Ba4Hf3S10 (space group I4/mmm), holes by HSE06 + spin-orbit coupling -> Seebeck coefficient at 300 K and a carrier concentration of 1e+18 cm⁻³ 633 μV/K, Seebeck coefficient at 300 K and a carrier concentration of 1e+19 cm⁻³ 436 μV/K, Seebeck coefficient at 300 K and a carrier concentration of 1e+20 cm⁻³ 254 μV/K, Seebeck coefficient at 300 K and a carrier concentration of 1e+21 cm⁻³ 97 μV/K